r2SCAN predicts that LaPt3P [P4mm] has a La 5d partial density of states at the Fermi level per eV per La atom of 0.43, a La 4f partial density of states at the Fermi level per eV per La atom of 0.095, a Pt 5d partial density of states at the Fermi level per eV per Pt atom of 0.38 and a P 3p partial density of states at the Fermi level per eV per P atom of 0.48.
r2SCAN predicts that Pd2Pt3Zn2 [C2/m] has a Pd 4d partial density of states at the Fermi level per eV per Pd atom of 0.41, a Pt 5d partial density of states at the Fermi level per eV per Pt atom of 0.67 and a Zn 3d partial density of states at the Fermi level per eV per Zn atom of 0.009.
r2SCAN gives Sr2NpPuN4 [P2/m] a Sr 4d partial density of states at the Fermi level per eV per Sr atom of 0.034, a Np 6d partial density of states at the Fermi level per eV per Np atom of 0.025, a Np 5f partial density of states at the Fermi level per eV per Np atom of 0.11, a Pu 6d partial density of states at the Fermi level per eV per Pu atom of 0.019, a Pu 5f partial density of states at the Fermi level per eV per Pu atom of 0.49 and a N 2p partial density of states at the Fermi level per eV per N atom of 0.015.
r²SCAN+rVV10 gives Y8P3Te3Se [R-3m] an Y 4d partial density of states at the Fermi level per eV per Y atom of 0.61, a P 3p partial density of states at the Fermi level per eV per P atom of 0.062, a Te 5s partial density of states at the Fermi level per eV per Te atom of 0.004, a Te 5p partial density of states at the Fermi level per eV per Te atom of 0.079 and a Se 4p partial density of states at the Fermi level per eV per Se atom of 0.037.